chondrodite Mg5Si2O8F2 by r2SCAN meta-GGA → mean phonon frequency (Mg) 329 cm-1, mean phonon frequency (Si) 601 cm-1, mean phonon frequency (O) 511 cm-1, mean phonon frequency (F) 300 cm-1
Sc6As2PSb3 [C2/m] by optB88-vdW (remark: doubtful: it includes the strain energy of another functional's geometry) → energy of formation -1.23 eV per atom
Sn3AlV12 [Pmmm, #47] by r2SCAN meta-GGA → states at the Fermi level 0.64 per eV per atom
BaGeF6 [R-3] by DFT-LDA → mean electronic relative permittivity 2.143, long-wavelength refractive index (mean over directions) 1.464, birefringence (extraordinary less ordinary index) 0.006
sodium uranate(V) [Pnma, #62] by HSE06 hybrid DFT → electronic permittivity 4.15, refractive index 2.04, birefringence 0.014, reflectance below the gap 0.116, electronic polarisability 8.63 Å³ per formula unit
Cu2ScO4 [I41/a] by HSE06 hybrid DFT → calculated least direct gap 1.76 eV
In4K14O13 [P21/c, #14] by r2SCAN meta-GGA → electron density of states mass 0.43 m_e, effective density of conduction states at 300 K 7.1e+18 per cm³, distance to the next conduction band 0.00 eV, hole mass 25 m_e, hole density of states mass 18 m_e, effective density of valence states at 300 K 1.9e+21 per cm³
double perovskite strontium aluminum niobate, Sr interstitial migration, ion charge: 2, path: the easiest that leads in all three directions by r²SCAN on a learned potential's paths → migration barrier in all three directions 1.43 eV
CaPd2Sn [P63/mmc], 119Sn Mössbauer spectrum by r2SCAN meta-GGA → isomer shift against CaSnO3 or SnO2 (Sn) 1.72 mm/s, quadrupole splitting (Sn) -1.62 mm/s, field gradient Vzz (Sn) 19.5 ×10²¹ V/m², field gradient's asymmetry (Sn) 0.00
C28H30O2S2 [P-1, #2] by rVV10 (remark: without LO-TO splitting) → top optical phonon 3110 cm⁻¹
Hg2BeMgTe4 [I-42m, #121] by PET-OMat-S (machine-learned potential) → bulk modulus 39 GPa
delafossite CuInO2 [R-3m], +2.4% shear strain between [0001] and [1-100] by DFT (PBEsol) → lowest optical phonon at the zone centre (negative if imaginary) 124.7 cm⁻¹
Sn2La5Te2 [Cmce, #64] by r²SCAN+rVV10 → volume 32.7 Å³ per atom
Ru4Ti3Zr [Pmmm, #47] by r2SCAN meta-GGA → permittivity at 633 nm (ε1) 18, permittivity at 633 nm (ε2) 34
P63/mmc NiSb(0001) on I41/amd HfSiO4(100) by r²SCAN+rVV10 → shortest distance across 1.86 Å
RuNiSr2O6 [Fm-3m, #225] by r²SCAN+U → states at the Fermi level per eV per atom of its element (Sr 4d) 0.067, states at the Fermi level per eV per atom of its element (Ni 3d) 0.067, states at the Fermi level per eV per atom of its element (Ru 4d) 1.54, states at the Fermi level per eV per atom of its element (O 2p) 0.39
GaInO2 [R32, #155] by r2SCAN meta-GGA → net moment 0.00 μB per atom
Nb2LiNaS4 [P-3m1, #164] by r²SCAN+D3(BJ) → static permittivity 12.9
Co2Fe3VP6O24 [P1, #1] by r²SCAN+U → elastic constant (C45) -6.0 GPa, elastic constant (C46) 1.0 GPa, elastic constant (C56) 8.9 GPa
In2GeTe [I-42d, #122] by HSE06 hybrid DFT → energy of formation -0.22 eV per atom
NiTiSc [Pnma, #62] by r2SCAN meta-GGA → quadrupole coupling size (Ti) 15.0 MHz, highest NQR line (Ti) 3.19 MHz, field gradient Vzz (Ni) 5.73 ×10²¹ V/m², field gradient's asymmetry (Ni) 0.15, quadrupole coupling size (Ni) 22.5 MHz, highest NQR line (Ni) 11.3 MHz
Rh4ZrLa2Ge3 [P-4m2, #115] by r2SCAN meta-GGA → states at the Fermi level 0.44 per eV per atom
Y3Sb5O12 [I-43m, #217] by r2SCAN meta-GGA → density 5.65 g/cm³, energy above competing phases -42 meV/atom, cohesive energy 5.37 eV/atom
AlSiCN [P3m1, #156] by r²SCAN, for one domain at 0 K → size of the longitudinal piezoelectric coefficient d along c 2.6 pC/N